Calculated properties

- Ag₂SiTe₃ [No. 44]: DFT-PBEsol mean atomic volume 29.5 Å³ per atom
- SnAu₂Cs₂S₄ [No. 70], (010) surface plane, terminated by 2 S, with Cs₂Au₂Sn beneath, from the bulk band edges: r2SCAN+rVV10 E_vac − E_VBM 5.67 eV
- YRhBC [P4/nmm], O substituting for C, 1 in 8: r2SCAN+D3(BJ)-ATM DOS within ~0.4 eV of E_F 0.316 states/eV per atom
- Fe5Co2 [C2/m]: r2SCAN with spin–orbit coupling magnetic hardness parameter √(K/(μ₀M_s²)) 0.15, spin contribution to the magnetization 2.49 T
- InMgSm [No. 189], negative charge carriers (e⁻): hybrid DFT (HSE06) thermoelectric power at 900 K and a carrier density of 1e+18 cm⁻³ -21 μV/K, thermoelectric power at 900 K and a carrier density of 1e+19 cm⁻³ -21 μV/K, thermoelectric power at 900 K and a carrier density of 1e+20 cm⁻³ -24 μV/K, thermoelectric power at 900 K and a carrier density of 1e+21 cm⁻³ -40 μV/K
- ScSbTe3 [Pnma], holes: r2SCAN with spin–orbit coupling (remark: The undoped crystal's own electrons and holes change the coefficient by 10 μV/K or more up to 10¹⁸ per cm³ at 600 K and up to 10¹⁹ at 900 K, and the second set's often at heavier doping and lower temperature too. Those values hang on the gap, and on giving electrons and holes the same relaxation time. r2SCAN usually makes a gap too narrow. HSE06 gives these bands a gap of 0.95 eV) thermoelectric power at 300 K and a carrier density of 1e+18 cm⁻³ 504 μV/K, thermoelectric power at 300 K and a carrier density of 1e+19 cm⁻³ 311 μV/K, thermoelectric power at 300 K and a carrier density of 1e+20 cm⁻³ 147 μV/K, thermoelectric power at 300 K and a carrier density of 1e+21 cm⁻³ 27 μV/K
- YPtSn4 [Cmcm]: DFT (r2SCAN) Fermi-level density of states 0.44 per eV per atom
- CrI₂Cl [No. 12]: r2SCAN+U+rVV10 distance to the convex hull 21 meV per atom, crystal density 4.50 g/cm3, ΔH_f (incl. SOC) -0.824 eV/atom
- CaV2O4 [Cmcm], Ti substituting for V, 1 in 12: DFT (r2SCAN) a-axis lattice constant 3.055 angstrom, b lattice parameter 9.635 angstrom, c-axis lattice parameter 9.953 angstrom, average bond length at the dopant site (6 nearest neighbors) 2.000 angstrom, atomic volume change ΔΩ/Ω_0 -0.705 %
- ZnSmPO [No. 166]: DFT (r2SCAN) max. phonon frequency 547 cm^-1, highest Γ-point LO phonon wavenumber 547 cm^-1, phonon band center 236 cm^-1, Debye temp. (from avg. phonon frequency) 453 K, largest phonon band gap 26 cm^-1, zero-point energy (ZPE) 43.9 meV per atom
- Sn₃InTe₄ [No. 123]: r2SCAN+rVV10 luminous transmittance of a 10 nm thick film 12 %, hyperbolic bandwidth 0.00 eV, avg. Im ε_inter for λ from 800 to 2500 nm 43
- SnBaF₄ [No. 166]: r2SCAN shifted to the HSE06 gap n_∞ 1.71, high-frequency dielectric constant ε_∞ 2.93, real refractive index (589 nm) 1.74, long-wavelength Δn 0.011, Δn(589 nm) 0.016, Abbe's number 30
- Li₁₂Na₃RbSi₄O₁₆ [No. 87]: DFT (r2SCAN) Fröhlich coupling constant α for electrons 3.10, electron polaron binding energy E_p 199 meV, conduction-band polaron mass 1.1 m_0, dimensionless Fröhlich hole–phonon coupling constant 7.38, effective longitudinal optical phonon frequency 61 meV
- RhMo₂Ta₃ [No. 123]: DFT-PBEsol mean atomic volume 16.1 Å³ per atom
- Al₂AgCu₅ [No. 55]: DFT (r2SCAN) shortest Cu–Al distance 2.54 angstrom, nearest-neighbour Cu–Cu distance 2.55 angstrom, shortest Cu–Ag distance 2.64 angstrom
- tetragonal AgAlS₂(110) grown on tetragonal AgGaS₂(110), fit 2: r2SCAN+rVV10 with HSE06 band edges (remark: not checked against measurements) VBO (AgAlS₂ − AgGaS₂) -0.32 eV, CBO (AgAlS₂ − AgGaS₂) 0.61 eV
- Mn3Co4Pb [P4/mmm]: DFT (r2SCAN) net magnetic moment μ 1.77 Bohr magnetons per atom
- Ba₃BN₃ [No. 123]: HSE06 with spin–orbit coupling undoped a-axis Seebeck coefficient at 900 K -230 μV/K, Seebeck coefficient S_c of the undoped material at 900 K -620 μV/K
- ScBi₂Se₄Cl [No. 12]: r2SCAN+rVV10 shear modulus G 21 GPa, Young's modulus (Y) 53 GPa
- AgAu [No. 11]: DFT (r2SCAN) K_0 126 GPa
- Ge/Cd₀.₀₆₂₅Zn₀.₉₃₇₅Se heterojunction on a (110) Al₀.₁₈₇₅Ga₀.₈₁₂₅As substrate: HSE06 with spin–orbit coupling (remark: this method failed a lab check: barrier for electrons) CBO (Cd0.0625Zn0.9375Se − Ge) 0.019 eV
- CuAg₂PO₄ [No. 1]: DD-r2SCANH with spin-orbit coupling E_g^dir − E_g (DD-r2SCANH) 0.61 eV
- In₂Mg₃Se₆ [No. 146], for T = 600 K: r2SCAN+rVV10 phonon thermal conductivity in the a direction inside one 100 nm grain 1.1 W/mK, lattice thermal conductivity along the b axis within a single 100 nm grain 1.1 W/mK, lattice thermal conductivity κ_L of an individual 100 nm crystallite along the c axis 1.2 W/mK
- Zr₈CsTe₉ [No. 187]: DFT (r2SCAN) crystal density 7.10 g/cm3, cohesive energy per atom 4.74 eV/atom, Fermi-level density of states 0.28 per eV per atom